wurtzite CdTe in P63mc was studied in r²SCAN, where its unit cell volume equals 141.2 Å³ and its number of atoms in the cell equals 4.
Al₂PBi in I4̄2d, tetragonal was studied in GGA-PBEsol, where its unit cell volume equals 406.4 Å³, its number of atoms in the cell equals 16 and its volume per atom equals 25.40 Å³.
Within DFT-LDA, LiPt4Au2Cd in Pmmm is found to have a cell volume V of 122.7 Å³, a number of atoms in the cell of 8 and a volume per atom of 15.34 Å³.
Y₂Ga₉Al in P4/mmm, tetragonal was studied in r²SCAN, where its unit cell volume (12 atoms) equals 223.0 Å³.
MoPoTe in Pnma was studied in r²SCAN, where its cell volume V (Z = 4) equals 337.9 Å³ and its volume per atom equals 28.16 Å³.
Within r²SCAN, Ti₂Ag₃C in P3̄m1, trigonal is found to have a unit-cell volume (Z = 1) of 91.86 Å³.
Within GGA-PBE, aurous iodide in P4₂/ncm, tetragonal is found to have a volume of the unit cell of 312.6 Å³, a number of atoms in the cell of 8 and a volume per atom of 39.08 Å³.
Mo2Co21B6 in Fm-3m was studied in r²SCAN, where its unit-cell volume equals 1128 Å³, its number of atoms in the cell equals 116 and its volume per atom equals 9.720 Å³.
Within r²SCAN, strontium orthogermanate in Fddd, orthorhombic is found to have a unit cell volume (56 atoms) of 897.7 Å³.
YSc2Al2N5 in R3m was studied in GGA-PBEsol, where its cell volume (hexagonal axes, Z = 3) equals 319.3 Å³ and its volume per atom equals 10.64 Å³.
orthoferrite TmFeO₃ was studied in r2SCAN+D4, where its volume of the unit cell (Z = 4) equals 216.2 Å³ and its volume per atom equals 10.81 Å³.
ZnGeTeO6 in P312 was studied in r²SCAN, where its cell volume V (Z = 1) equals 97.02 Å³.
tetragonal yttrium digermanate was studied in HSE, where its unit cell volume equals 575.1 Å³ and its number of atoms in the cell equals 44.
marcasite FeS2 in Pnnm was studied in PET-MAD-S 1.6 (machine-learned potential), where its unit cell volume (Z = 2) equals 80.79 Å³ and its volume per atom equals 13.47 Å³.
titanium(III) nitride in R3m, rhombohedral was studied in r²SCAN, where its unit cell volume (hexagonal axes) equals 115.1 Å³, its number of formula units Z equals 6 and its volume per atom equals 9.595 Å³.
CdSiN₂ in R3m, rhombohedral was studied in GGA-PBEsol, where its volume of the unit cell (hexagonal axes, Z = 3) equals 145.6 Å³.